First-principles data

With r2SCAN, we obtain for RbNaZnF6 (P312, #149) a volume of the unit cell (9 atoms) of 157.1 Å³.
Calculations on C6H12Se2 (P-1, #2) with HSE06+D3 yield a volume of the unit cell (Z = 2) of 430.6 Å³ and a volume per atom of 10.76 Å³.
Calculations on magnesium silicon nitride (R3m, #160) with r2SCAN yield a volume of the unit cell (hexagonal axes, 12 atoms) of 129.5 Å³ and a volume per atom of 10.79 Å³.
With r2SCAN, we obtain for RbLaSe2 (R-3m) a volume of the unit cell (hexagonal axes) of 411.8 Å³ and a number of atoms in the cell of 12.
Calculations on Pb2In2S3Po2 (P-3m1, #164) with r²SCAN+rVV10 yield a volume of the unit cell of 255.1 Å³ and a number of formula units Z of 1.
With LAK, we obtain for TiVGe2 (R-3m, #166) a volume of the unit cell (hexagonal axes, 12 atoms) of 202.2 Å³.
With PBEsol, we obtain for palladium diantimonide (Fm-3m, #225) a volume of the unit cell (Z = 4) of 279.0 Å³.
With HSE06, we obtain for AgNi4Sn (F-43m, #216) a volume of the unit cell of 315.0 Å³, a number of formula units Z of 4 and a volume per atom of 13.13 Å³.
Calculations on TaRuFe4 (F-43m, #216) with TM yield a volume of the unit cell of 294.4 Å³ and a number of formula units Z of 4.
With LDA, we obtain for rock-salt ScBi (Fm-3m) a volume of the unit cell of 202.4 Å³ and a number of formula units Z of 4.
Calculations on Mo2Co2NiSi4 (P3m1, #156) with PET-MAD-S 1.6 (machine-learned potential) yield a volume of the unit cell (Z = 1) of 122.4 Å³.
With r2SCAN, we obtain for Li2CaRh (Fm-3m, #225) a volume of the unit cell (16 atoms) of 274.2 Å³ and a volume per atom of 17.14 Å³.
Calculations on C2H8NO6P (P21/c, #14) with r²SCAN+rVV10 yield a volume of the unit cell of 607.0 Å³ and a number of formula units Z of 4.
With rev-vdW-DF2, we obtain for tin monophosphide (R-3m, #166) a volume of the unit cell (hexagonal axes, 12 atoms) of 322.9 Å³.
Calculations on LiBO2 (Cmc21) with HSE06 yield a volume of the unit cell of 110.2 Å³ and a number of atoms in the cell of 16.
With PET-MAD-S 1.6 (machine-learned potential), we obtain for Ta4Si3P (R-3m) a volume of the unit cell (hexagonal axes) of 397.8 Å³ and a number of atoms in the cell of 24.